Computed values

Within r2SCAN, Sr2CoMnSi2O10 (space group P2_1) is found to have a largest atomic moment of 2.45 μB, a magnetisation of 0.00 T and a lead of parallel spins over the best other order of -2 meV per magnetic atom.
Within HSE06, SrBiNiTaO6 (space group R3) is found to have a largest atomic moment of 1.73 μB, a magnetisation of 0.00 T and a lead of parallel spins over the best other order of -4 meV per magnetic atom.
Within r2SCAN, W3O5 (space group Pnma) is found to have a largest atomic moment of 0.32 μB, a magnetisation of 0.00 T and a lead of parallel spins over the best other order of -8 meV per magnetic atom.
Nb2VO4 (space group Cm) was studied in r2SCAN+U, where its largest atomic moment equals 2.20 μB, its magnetisation equals 0.00 T and its lead of parallel spins over the best other order equals -138 meV per magnetic atom.
gamma-Fe2WO6 was studied in r2SCAN+U, where its largest atomic moment equals 3.96 μB, its magnetisation equals 0.00 T and its lead of parallel spins over the best other order equals -97 meV per magnetic atom.
Within r2SCAN+rVV10, Cr2Te2Se (space group R-3m) is found to have a largest atomic moment of 3.16 μB, a magnetisation of 0.00 T and a lead of parallel spins over the best other order of -21 meV per magnetic atom.
Within r2SCAN+rVV10, YBiCo2Se5 (space group P1) is found to have a largest atomic moment of 2.27 μB, a magnetisation of 0.00 T and a lead of parallel spins over the best other order of -146 meV per magnetic atom.
Pr2NiO4 (space group P4_2/ncm) was studied in r2SCAN+U (remark: 4f moments left out), where its largest atomic moment equals 1.61 μB, its magnetisation equals 0.00 T and its lead of parallel spins over the best other order equals -121 meV per magnetic atom.
Cu2Sn2O5 (space group P-1) was studied in r2SCAN+rVV10 (remark: the magnetic order is undecided), where its largest atomic moment equals 0.19 μB, its magnetisation equals 0.03 T, its size of the spin polarisation at Fermi level equals 78 % and its lead of parallel spins over the best other order equals 0.0 meV per magnetic atom.
ZnFeAuSe3 (space group P2_1) was studied in r2SCAN+rVV10, where its largest atomic moment equals 3.31 μB, its magnetisation equals 0.01 T, its size of the spin polarisation at Fermi level equals 24 % and its lead of parallel spins over the best other order equals -215 meV per magnetic atom.
Within r2SCAN, Li3Ca8Co5Si8O32 (space group P-1) (remark: the magnetic order is undecided) is found to have a largest atomic moment of 2.78 μB, a magnetisation of 0.07 T, a size of the spin polarisation at Fermi level of 34 % and a lead of parallel spins over the best other order of -5.7 meV per magnetic atom.
Within r2SCAN+U, Ni2MoO5 (space group P-1) is found to have a largest atomic moment of 1.69 μB, a magnetisation of 0.26 T and a lead of parallel spins over the best other order of -29 meV per magnetic atom.
Within r2SCAN, Fe4Ir3 (space group C2/m) is found to have a largest atomic moment of 3.14 μB, a magnetisation of 1.80 T and a size of the spin polarisation at Fermi level of 30 %.
Within r2SCAN, Mg3RuO5 (space group Cmcm) (remark: the magnetic order is undecided) is found to have a largest atomic moment of 1.15 μB, a magnetisation of 0.00 T and a lead of parallel spins over the best other order of -0.9 meV per magnetic atom.
Within r2SCAN, Mn4AlSnGe (space group P4/nmm) (remark: the magnetic order is undecided) is found to have a largest atomic moment of 3.92 μB, a magnetisation of 0.00 T, a size of the spin polarisation at Fermi level of 0.00 % and a lead of parallel spins over the best other order of -70 meV per magnetic atom.
YCoNi4 (space group F-43m) was studied in r2SCAN, where its largest atomic moment equals 1.91 μB, its magnetisation equals 0.50 T, its size of the spin polarisation at Fermi level equals 73 % and its lead of parallel spins over the best other order equals 99 meV per magnetic atom.
Within r2SCAN+U+rVV10, MnFe6Sc4GaO18 (space group P2_1/c) (remark: the magnetic order is undecided) is found to have a largest atomic moment of 3.81 μB, a magnetisation of 0.00 T and a lead of parallel spins over the best other order of -193 meV per magnetic atom.
Within r2SCAN, HfFe2Co2Al8 (space group C2/m) is found to have a largest atomic moment of 2.07 μB, a magnetisation of 0.00 T, a size of the spin polarisation at Fermi level of 0.00 % and a lead of parallel spins over the best other order of -8 meV per magnetic atom.
Ti13Mn5Cu6O4 (space group Cm) was studied in r2SCAN, where its largest atomic moment equals 3.34 μB, its magnetisation equals 0.06 T, its size of the spin polarisation at Fermi level equals 4 % and its lead of parallel spins over the best other order equals -42 meV per magnetic atom.
GeV2O6 (space group P-1) was studied in r2SCAN+U (remark: the magnetic order is undecided), where its largest atomic moment equals 0.81 μB, its magnetisation equals 0.25 T and its lead of parallel spins over the best other order equals 0.0 meV per magnetic atom.
MnPO4 (space group C2/c) was studied in r2SCAN+U, where its largest atomic moment equals 3.32 μB, its magnetisation equals 0.70 T and its lead of parallel spins over the best other order equals 5 meV per magnetic atom.
BaFe8Sc15S32 (space group R-3m) was studied in r2SCAN (remark: the magnetic order is undecided), where its largest atomic moment equals 3.40 μB, its magnetisation equals 0.00 T, its size of the spin polarisation at Fermi level equals 0.00 % and its lead of parallel spins over the best other order equals -16.1 meV per magnetic atom.
Ti6FeC7 (space group R-3) was studied in r2SCAN, where its largest atomic moment equals 2.15 μB, its magnetisation equals 0.00 T, its size of the spin polarisation at Fermi level equals 0.00 % and its lead of parallel spins over the best other order equals -43 meV per magnetic atom.
Ba4CaGe (space group P4/nmm) was studied in r2SCAN, where its largest atomic moment equals 0.08 μB, its magnetisation equals 0.00 T and its lead of parallel spins over the best other order equals 62 meV per magnetic atom.